Calculated properties

kalsilite (KAlSiO4) (P63, hexagonal) | r2SCAN meta-GGA | magnetic moment per formula unit: 0.00 μB
Na2Mn3VO8 (R-3m, rhombohedral) | RPBE+U (remark: another spin order may be lower) | net moment per formula unit: 12.00 μB
MnSe (P-3m1) | DFT-LDA | total magnetization per formula unit: 0.00 Bohr magnetons
Mn5Ta4O15 (P3c1, trigonal) | HSE06 hybrid DFT | total magnetic moment: 0.00 μB per formula unit
Li6SeS3 (R-3, rhombohedral) | r2SCAN meta-GGA | magnetic moment: 0.00 μB/formula unit
AgLuS2 (R-3m, rhombohedral) | GGA-PBE | net magnetic moment: 0.00 μB/formula unit
Mg3Hf4Al6 (P6/mmm, hexagonal) | r2SCAN meta-GGA | total magnetic moment: 0.00 μB per formula unit
pyrochlore yttrium zirconate | r2SCAN meta-GGA | net moment: 0.00 μB/formula unit
EuIn2 (Imma, orthorhombic) | PBEsol+U | magnetic moment: 7.19 μB per formula unit
RbCr2F6 (P4122) | r2SCAN+U (remark: the magnetic order is undecided) | total spin moment per formula unit: 7.00 μB
CrTa2O6 (P21/c, monoclinic) | r2SCAN+U | total spin moment per formula unit: 0.00 μB
Mg2CrN3 (C2/c) | GGA-PBEsol (remark: another spin order may be lower) | total spin moment per formula unit: 1.00 μB
Be3CuO4 (Amm2, orthorhombic) | PBE+U (remark: another spin order may be lower) | net moment per formula unit: 1.00 μB
farringtonite Mg3(PO4)2 (P21/c) | HSE06 hybrid DFT | magnetic moment: 0.00 μB per formula unit
ε′-iron(I) hydride | r2SCAN meta-GGA | magnetic moment per formula unit: 2.59 μB
NbNiPt (Pma2) | r2SCAN meta-GGA (remark: another spin order may be lower) | total spin moment: 1.07 μB per formula unit